{"formula": "BaBiO2I", "sg": "I4mm", "xc": "r2SCAN+D3(BJ)", "volume of the conventional unit cell [Å³]": 242.0, "number of formula units Z": 2, "volume per atom [Å³]": 24.20}